First-principles data

According to GGA-PBEsol, CoAl [P213] has a computed bandgap energy of 0.0 eV. In the lab, CoAl (Pm-3m) shows a band gap of 0 eV (metallic, no gap).

At the GGA-PBEsol level, rhombohedral VNbSiN [R3m] (under an applied pressure of 1.5 GPa) shows an average volume per atom of 12 Å³ per atom.

At the r²SCAN level, tetragonal NaCuC2 [P4/mmm] shows an enthalpy of formation of 0.3 eV/atom.

According to r²SCAN, orthorhombic Rb2ZrO3 [Cmcm] has a density of 4.39 g/cm³, a ΔE vs. competing phases of -48 meV per atom and an atomization energy per atom of 5.28 eV/atom.

At the GGA-PBEsol level, CsLi3F4 [Pm-3m] shows an average volume per atom of 17 Å³ per atom.

According to r²SCAN, trigonal MnCoAs2 [P-3m1] has a density of 7.09 g/cm³, a ΔE vs. competing phases of 3 meV per atom, an atomization energy per atom of 3.76 eV/atom and a N(E_F) of 0.32 per eV per atom.

According to r²SCAN, orthorhombic Pb2CdF6 [Immm] has an average volume per atom of 16 Å³ per atom.

According to GGA-PBE, tetragonal CaCo2Si2 [I4/mmm] has an average volume per atom of 15 Å³ per atom.